Calculated properties

r2SCAN predicts that the Y-Rh-Zn compound Y$_4$RhZn$_3$ (space group P4/mmm, tetragonal) has a CIELAB lightness of 73, an a* (CIELAB colour) of 4, a b* value of 2 and a CIE 1976 a,b chroma of 4.